First-principles data

Task: estimate the r2SCAN+rVV10 result for Pm-3m PdCu3(100) on I-42m Cu2ZnGeSe4(001) (remark: this method failed a lab check: work of separation).
Answer: interfacial work of separation 1.39 J/m²

Task: estimate the r2SCAN result for NaMnAs [P4/nmm] (at 4.5 GPa) (remark: doubtful: it relaxed to a cell whose proportions differ from the given one's by over 8%).
Answer: elastic constant C<sub>13</sub> 27.56 GPa, elastic constant C<sub>33</sub> 90.53 GPa, elastic constant C<sub>44</sub> 21.22 GPa, maximum local spin moment 3.986 μ_B, VRH Poisson's ratio 0.254 and speed of sound (longitudinal, polycrystalline) 4.365 km/s
When NaMnAs (PbFCl type, P4/nmm) at ambient pressure is measured, the ordered moment is 4.01 μB (for Mn, extrapolated to 0 K).

Q: What does HSE06 give for Ba on Mg's site in Ba2MgMoO6 [Fm-3m]?
A: The E(2+/0) - E<sub>VBM</sub> is 1.46 eV and the E<sub>CBM</sub> - E(2+/0) is 2.00 eV.

Q: What does rev-vdW-DF2 give for Sr<sub>2</sub>P [R-3m, No. 166]?
A: The volume per atom is 41.6 Å3/atom.

Task: estimate the CAM-B3LYP result for ordered K<sub>1.5</sub>Rb<sub>0.5</sub>Al<sub>2</sub>As<sub>2</sub>O [P1, No. 1] (remark: doubtful: it includes the strain energy of another functional's geometry).
Answer: enthalpy of mixing ΔH<sub>mix</sub> from the C2/m end members Rb<sub>2</sub>Al<sub>2</sub>As<sub>2</sub>O and K<sub>2</sub>Al<sub>2</sub>As<sub>2</sub>O 2.286 meV atom⁻¹

Task: estimate the r2SCAN+rVV10 with HSE06 band edges result for a film of Si<sub>2</sub>CN<sub>4</sub>(100) on SrF<sub>2</sub>(110).
Answer: hole barrier from Si<sub>2</sub>CN<sub>4</sub> into SrF<sub>2</sub> 3.17 eV and electron barrier from SrF<sub>2</sub> into Si<sub>2</sub>CN<sub>4</sub> -0.14 eV

Q: What does PBEsol give for HgAlSeI [P3m1, No. 156] (remark: doubtful: it relaxed to a cell whose proportions differ from the given one's by over 8%)?
A: The ΔE<sub>f</sub> is -0.53 eV atom⁻¹.

Task: estimate the HSE06 result for Y3N2 [R-3m].
Answer: computed E<sub>g</sub> 0.00 eV

Q: What does r2SCAN give for ordered Sn<sub>0.1875</sub>Si<sub>0.3125</sub>Ge<sub>0.5</sub> [R3m, No. 160]?
A: The N(E) within ~0.4 eV of E<sub>F</sub> is 0.051 states/eV per atom.

Task: estimate the r2SCAN+rVV10 result for PaOTe [P4/nmm, No. 129].
Answer: average Pa Bader charge 2.28 e, average O Bader charge -1.33 e and average Te Bader charge -0.95 e

Q: What does r2SCAN give for SrCa4Te5 [I4/mmm]?
A: The non-SOC r2SCAN band gap is 1.95 eV.

Q: What does r2SCAN+rVV10 give for AgTeS<sub>2</sub>O<sub>8</sub> [C2/m, No. 12]?
A: The Weiss temperature is -41 K.